r2SCAN predicts that K4NO4(NO3) in Cm has a total spin moment of 0.00 μB per formula unit.
r2SCAN+U gives Y2V2O7 in Fd-3m a total magnetic moment of 2.00 μB per formula unit.